Computed values

GGA-PBEsol gives Mg4 Pb1 Se1 Te4 (I4/mmm) a cell volume V of 526.3 Å³ and a number of atoms in the cell of 20. r²SCAN gives ordered Cd0.5Zn0.5GeN2 (I-4) a volume of the conventional unit cell of 196.2 Å³ and a number of atoms in the cell of 16.